Crystal & Symmetry & Case & Theory & Percentage of magnetic-ion-derived states at the poorer edge of the DMFT gap E$_{g}$, reported as 0 if E$_{g}$ is zero or set by a wide band [%] \\
\hline
TaCo$_{3}$Ru$_{4}$ & Im-3m & double counting: fixed, bands: r2scan, kelvin: 300 & r2SCAN+DMFT at 300 K with a fixed double counting & 0.00 \\